tetragonal K2BaV4O12 (#82)
functional: r²SCAN
net magnetic moment: 0.00 μB per formula unit

tetragonal Pb3RuFe2O9 (#123)
functional: vdW-DF-cx
remark: another spin order may be lower
net magnetic moment: 7.03 μB per formula unit

rhombohedral NaScZr2N4 (#166)
functional: r²SCAN
net magnetic moment: 0.00 μB per formula unit

orthorhombic Fe2NiIr (#47)
functional: r²SCAN
net magnetic moment: 0.00 μB per formula unit

Tl4MoS4 (P-43m)
functional: GGA-PBEsol
remark: doubtful
net magnetic moment: 0.25 μB per formula unit

orthorhombic Fe3PtB2 (#42)
functional: optB86b-vdW
remark: another spin order may be lower
net magnetic moment: 6.54 μB per formula unit

tetragonal FePd9Sn2 (#123)
functional: r²SCAN
net magnetic moment: 4.72 μB per formula unit

tetragonal CuAl2PN4 (#82)
functional: HSEsol
net magnetic moment: 0.00 μB per formula unit

rhombohedral TiGa3O6 (#146)
functional: GGA-PBEsol
remark: another spin order may be lower
net magnetic moment: 0.94 μB per formula unit

rhombohedral LuB2C (#166)
functional: r²SCAN
net magnetic moment: 0.00 μB per formula unit

orthorhombic Cu2PdO2 (#65)
functional: HSE
net magnetic moment: 0.00 μB per formula unit

trigonal Sc4B3Bi (#150)
functional: r²SCAN
remark: the magnetic order is undecided
net magnetic moment: 1.54 μB per formula unit